DFT results

Q: What does GGA-PBEsol give for Mg4Bi2O (I4/mmm)?
A: The unit-cell volume (14 atoms) is 282.3 Å³.

Q: What does LDA give for Mo3Ag (P2/m)?
A: The unit-cell volume is 122.1 Å³ and the number of formula units Z is 2.

Task: estimate the r²SCAN result for Be5(BF4)2F8 (C2).
Answer: unit-cell volume (46 atoms) 511.1 Å³

Q: What does LDA give for SrPbNbTiO6 (I-4)?
A: The unit-cell volume (20 atoms) is 243.6 Å³.

Task: estimate the SevenNet-l3i5+D3(BJ) (machine-learned potential) result for CuSbF2Cl2 (Pmn21).
Answer: unit-cell volume 221.3 Å³ and number of atoms in the cell 12

Task: estimate the r²SCAN result for tetragonal ZrOS (P4/nmm).
Answer: unit-cell volume 82.68 Å³ and number of atoms in the cell 6

Q: What does r2SCAN+SOC give for BaMgAu (P4/nmm)?
A: The unit-cell volume (Z = 2) is 179.2 Å³.

Task: estimate the r²SCAN result for Cs2CdGeTe4 (I-42m).
Answer: unit-cell volume (16 atoms) 631.2 Å³ and volume per atom 39.45 Å³

Task: estimate the GGA-PBEsol result for SrY2S3 (Immm).
Answer: unit-cell volume (12 atoms) 263.6 Å³ and volume per atom 21.96 Å³

Task: estimate the optB88-vdW result for Tl2Te (C2/c).
Answer: unit-cell volume (Z = 44) 4575 Å³ and volume per atom 34.66 Å³

Q: What does LAK give for WSi (Cmmm)?
A: The unit-cell volume is 58.26 Å³ and the number of formula units Z is 2.

Task: estimate the r2SCAN+U result for TiV2O6 (C2/m).
Answer: unit-cell volume 837.4 Å³ and number of formula units Z 8

Task: estimate the r²SCAN result for BeTaN2 (P63mc).
Answer: unit-cell volume (Z = 2) 75.92 Å³

Task: estimate the r2SCAN+rVV10 result for C28H30N4O14S2 (P-1).
Answer: unit-cell volume (Z = 1) 726.2 Å³ and volume per atom 9.310 Å³

Task: estimate the N12-SX result for CaMg2NSb (P4/mmm).
Answer: unit-cell volume 91.25 Å³, number of formula units Z 1 and volume per atom 18.25 Å³

Task: estimate the GGA-PBEsol result for Pb5Ge4Si3 (P3m1).
Answer: unit-cell volume 337.0 Å³ and number of formula units Z 1

Task: estimate the rigid-ion Morse (force field) result for Sn3GeO8 (Cmmm).
Answer: unit-cell volume (24 atoms) 270.7 Å³

Q: What does GGA-PBEsol give for Cs4CaPb3Br12 (Im-3m)?
A: The unit-cell volume is 1580 Å³ and the number of atoms in the cell is 40.

Task: estimate the rVV10 result for Pb2SSe (P4/nmm).
Answer: unit-cell volume (8 atoms) 231.4 Å³

Q: What does WC give for KF (Fm-3m)?
A: The unit-cell volume (8 atoms) is 150.1 Å³ and the volume per atom is 18.76 Å³.

Task: estimate the r2SCAN+rVV10 result for BeHCl (P2_1/c).
Answer: unit-cell volume 174.2 Å³ and number of formula units Z 4

Q: What does r²SCAN give for CdHfPd2 (Fm-3m)?
A: The unit-cell volume is 276.6 Å³ and the number of atoms in the cell is 16.

Task: estimate the HSE result for Sr6LiMgIn4 (C2/m).
Answer: unit-cell volume 833.2 Å³ and number of formula units Z 2

Task: estimate the PET-MAD-S 1.6 (machine-learned potential) result for Ni2GaAl (P4/mmm).
Answer: unit-cell volume 47.25 Å³ and number of atoms in the cell 4